Computed values

Formula & Symmetry & Theory & Remark & K/μ & Speed of sound (longitudinal) [km/s] & Transverse speed of sound [km/s] & Average speed of sound [km/s] & Debye temperature [K] & κ$_{min}$ [W/(m·K)] \\
\hline
La2AuN & No. 63 & r2SCAN meta-GGA & metallic, and in good metals electrons carry most of the heat & 2.71 & 3.75 & 1.87 & 2.09 & 221 & 0.52 \\
orthorhombic Sm$_3$SbO$_7$ & No. 63 & r2SCAN meta-GGA & - & 1.85 & 6.21 & 3.48 & 3.87 & 478 & 1.3 \\
monoclinic MgHgSe$_2$ & No. 8 & r²SCAN+rVV10 & - & 3.50 & 3.49 & 1.59 & 1.79 & 177 & 0.41 \\
monoclinic Cu$_{10}$Hg$_3$Zn$_2$Sn$_5$S$_{20}$ & No. 5 & r2SCAN meta-GGA & - & 2.70 & 4.59 & 2.28 & 2.56 & 278 & 0.68 \\
monoclinic La$_4$CSe$_2$S & No. 10 & r²SCAN+rVV10 & metallic, and in good metals electrons carry most of the heat & 1.80 & 4.85 & 2.74 & 3.04 & 307 & 0.66 \\
hexagonal Y$_3$Pd$_2$In$_4$ & No. 174 & r2SCAN meta-GGA & metallic, and in good metals electrons carry most of the heat & 2.24 & 4.19 & 2.22 & 2.48 & 260 & 0.60 \\
Sr2Pd4SnAs3 & P-4m2 & r2SCAN meta-GGA & metallic, and in good metals electrons carry most of the heat & 3.52 & 4.07 & 1.85 & 2.08 & 226 & 0.57 \\
tetragonal Fe$_2$NiPt & No. 139 & r2SCAN meta-GGA & metallic, and in good metals electrons carry most of the heat & 2.62 & 5.01 & 2.52 & 2.82 & 361 & 1.0 \\
HfMn5Al7 & Imm2 & r2SCAN meta-GGA & metallic, and in good metals electrons carry most of the heat & 1.25 & 6.14 & 3.82 & 4.21 & 513 & 1.3 \\
monoclinic C$_{12}$H$_{16}$N$_4$Na & No. 15 & r²SCAN+rVV10 & - & 2.55 & 3.64 & 1.85 & 2.07 & 294 & 0.93 \\
rhombohedral Y$_3$Ni$_2$Al$_7$ & No. 166 & r2SCAN meta-GGA & metallic, and in good metals electrons carry most of the heat & 1.37 & 6.63 & 4.03 & 4.45 & 507 & 1.2 \\
petzite (Ag3AuTe2) & - & r2SCAN meta-GGA & - & 3.99 & 2.62 & 1.13 & 1.28 & 133 & 0.33 \\
monoclinic Ca$_2$Ru$_2$Ga$_2$C & No. 12 & r2SCAN meta-GGA & metallic, and in good metals electrons carry most of the heat & 2.02 & 4.74 & 2.59 & 2.89 & 325 & 0.79 \\
monoclinic Cd$_2$Sn$_2$Sb$_3$As & No. 5 & r²SCAN+rVV10 & - & 2.26 & 3.64 & 1.92 & 2.14 & 200 & 0.41 \\
cubic PdRh$_2$S$_4$ & No. 227 & r2SCAN meta-GGA & metallic, and in good metals electrons carry most of the heat & 7.46 & 4.99 & 1.68 & 1.91 & 220 & 0.69 \\
BaCr2(P2O7)2 & P-1 & r²SCAN+U & - & 1.16 & 6.17 & 3.91 & 4.30 & 542 & 1.4 \\